First-principles data

With bond-order (force field), we obtain for ordered Zn$_{0.5}$Cd$_{0.5}$Te (P$\bar{4}$m2) a volume of the unit cell of 122.4 Å³ and a number of atoms in the cell of 4.